DFT results

DFT-r2SCAN run on Ba3CaMg4 in P4/mmm finished: ε_2^inter(0.5 eV) = 57, ε_2^inter(0.75 eV) = 37, ε_2^inter(1 eV) = 15, ε_2^inter(1.25 eV) = 9.7, ε_2^inter(1.5 eV) = 10, ε_2^inter(2 eV) = 13
DFT-r2SCAN run on Mg14AlSi in Amm2 finished: principal EFG component V_zz at the Al site = 1.81 ×10²¹ V/m², Al-site field-gradient asymmetry parameter = 0.29, absolute value of the nuclear quadrupole coupling constant of aluminum = 6.41 MHz, highest NQR transition frequency for Al = 1.89 MHz, principal EFG component V_zz at the Si site = 0.74 ×10²¹ V/m², Si-site field-gradient asymmetry parameter = 0.34
DFT-HSE06 run on F1 O4 Ta1 Zr1 in P222₁, no. 17 finished: Γ-point frequency of the computational cell's topmost phonon branch = 924.5 cm^-1
DFT-r2SCAN run on fluorite neptunia finished: magnetic moment = 1.0 μ_B/atom
r²SCAN+rVV10 run on Cd1 Cs1 Lu1 Te3 in Cmcm, no. 63 finished: B_0 = 23 GPa
r²SCAN with spin–orbit coupling run on Au1 La1 Se1 Sr1 Te2 in Cmcm, no. 63, electrons (remark: The undoped crystal's own electrons and holes change the coefficient by 10 μV/K or more up to 10¹⁸ per cm³ at 900 K, and the second set's often at heavier doping and lower temperature too. Those values hang on the gap, and on giving electrons and holes the same relaxation time. r2SCAN usually makes a gap too narrow) finished: Seebeck coefficient at 900 K and a carrier concentration of 1e+18 cm⁻³ = -609 μV K⁻¹, Seebeck coefficient at 900 K and a carrier concentration of 1e+19 cm⁻³ = -426 μV K⁻¹, Seebeck coefficient at 900 K and a carrier concentration of 1e+20 cm⁻³ = -237 μV K⁻¹, Seebeck coefficient at 900 K and a carrier concentration of 1e+21 cm⁻³ = -91 μV K⁻¹
r²SCAN with HSE06 band edges run on O1 S1 Zn2 in I4̄2d, no. 122, oxygen-on-sulfur antisite defect, at the allowed chemical potentials that minimize its formation energy finished: formation energy at the VBM for charge state 0 = 0.20 eV
DFT-r2SCAN run on Be1 Cu2 Se4 Si1 in I4̄2m, no. 121, temp. 600 K finished: frequency at 50% cumulative lattice thermal conductivity for 100 nm grains = 55 cm^-1, frequency at 90% cumulative lattice thermal conductivity for 100 nm grains = 117 cm^-1
DFT-r2SCAN run on 1T-lithium vanadium disulfide, neutral vacant vanadium site, V-rich finished: unrelaxed E_form = 4.89 eV
DD-RSH-CAM+SOC run on BaMg2Sb2O8 in R-3 finished: calculated minimum vertical band gap = 5.890 eV
BLYP run on triiron aluminide in P6₃/mmc, no. 194 finished: calculated energy band gap = 0.0 eV [observed: Fe3Al (Fm-3m): band gap = 0 eV (metallic, no gap)]
DFT-r2SCAN run on PdB2O4 in I-42d finished: maximum TSM electromechanical coupling k² = 0.2 %, maximum e_31,f = 0.14 C/m2, maximum energy harvesting figure of merit = 0.36 GPa
r²SCAN+U run on cobalt pyroborate in P1̄, no. 2 finished: C11 = 170 GPa, C12 = 97.9 GPa, C13 = 107 GPa, C22 = 268 GPa, C23 = 121 GPa, C33 = 260 GPa
DFT-HSE06 run on Co1 Mn1 Sn4(100) surface in I422, no. 97, 9.6 Å thin film finished: calculated energy band gap = 0.0 eV
DFT (LDA) run on Sr2RuH6 in Fm-3m, (110) surface, 5.3 Å film finished: calculated energy band gap = 2.5 eV
DFT-r2SCAN run on Ir3 Pd1 Sc4 in P4/mmm, no. 123 finished: ε_2^inter(0.5 eV) = 85, ε_2^inter(0.75 eV) = 60, ε_2^inter(1 eV) = 47, ε_2^inter(1.25 eV) = 38, ε_2^inter(1.5 eV) = 23, ε_2^inter(2 eV) = 11